DFT results

Task: estimate the r2SCAN+rVV10 result for Cm2BrCl5 (space group Pm).
Answer: distance to the next valence band of its spin 0.01 eV

Task: estimate the r2SCAN+rVV10 result for BaTcBr6 (space group C2/m).
Answer: distance to the next valence band of its spin 0.27 eV

Task: estimate the r2SCAN+U result for ZrGeMoO₆ (space group #102).
Answer: distance to the next valence band of its spin 0.00 eV

Task: estimate the DFT (r2SCAN) result for YCrSe3 (space group Pnma).
Answer: distance to the next valence band of its spin 0.25 eV

Task: estimate the r2SCAN+U result for YFe3(BO3)4 (space group P3121).
Answer: distance to the next valence band of its spin 0.00 eV

Q: What does r2SCAN+U give for NaMn(CO₃)(PO₄) (space group #4)?
A: The distance to the next valence band of its spin is 0.00 eV.

Q: What does r2SCAN+U give for CaMnP₂O₇ (space group #2)?
A: The distance to the next valence band of its spin is 0.01 eV.

Q: What does r2SCAN+U give for Gd₃UO₇ (space group #2)?
A: The distance to the next valence band of its spin is 0.33 eV and the distance to the valence top of the other spin is 1.17 eV.

Q: What does r2SCAN+U+rVV10 give for NiAl2Br8 (space group C2/c)?
A: The distance to the next valence band of its spin is 0.01 eV.

Q: What does DFT (r2SCAN) give for Sr₃Rh₂O₉ (space group #167)?
A: The distance to the next valence band of its spin is 0.00 eV.

Task: estimate the DFT (r2SCAN) result for Nb₄O₅ (space group #137).
Answer: distance to the next valence band of its spin 0.00 eV

Q: What does r2SCAN+rVV10 give for GdSbO₂Br₂ (space group #99)?
A: The distance to the next valence band of its spin is 0.00 eV.

Q: What does DFT (r2SCAN) give for Na₄RhPu₃S₈ (space group #166)?
A: The distance to the next valence band of its spin is 0.00 eV and the distance to the valence top of the other spin is 0.96 eV.

Task: estimate the r2SCAN+U result for K₃ZnNi₂F₉ (space group #164).
Answer: distance to the next valence band of its spin 0.00 eV

Task: estimate the DFT (r2SCAN) result for Sr4CuZnW2O12 (space group P4/m).
Answer: distance to the next valence band of its spin 0.66 eV

Q: What does DFT (r2SCAN) give for Pb₂PtPuO₆ (space group #12)?
A: The distance to the next valence band of its spin is 0.19 eV.

Q: What does r2SCAN+rVV10 give for KTl₃Pu₂Se₆ (space group #12)?
A: The distance to the next valence band of its spin is 0.00 eV.

Q: What does DFT (r2SCAN) give for KAgF₃ (space group #62)?
A: The distance to the next valence band of its spin is 0.56 eV.

Q: What does r2SCAN+U give for Ba₂LuFeO₆ (space group #225)?
A: The distance to the next valence band of its spin is 0.00 eV.

Q: What does r2SCAN+rVV10 give for NiPS₃ (space group #148)?
A: The distance to the next valence band of its spin is 0.01 eV.

Q: What does DFT (r2SCAN) give for Pr₂Ru₂O₇ (space group #227)?
A: The distance to the next valence band of its spin is 0.00 eV.

Q: What does DFT (r2SCAN) give for K₄CuNp₃O₁₂ (space group #139)?
A: The distance to the next valence band of its spin is 0.18 eV and the distance to the valence top of the other spin is 0.17 eV.

Task: estimate the r2SCAN+U result for Y4Mn5ZrO15 (space group P1).
Answer: distance to the next valence band of its spin 0.07 eV

Q: What does DFT (r2SCAN) give for Sr₂AgF₈ (space group #71)?
A: The distance to the next valence band of its spin is 0.02 eV.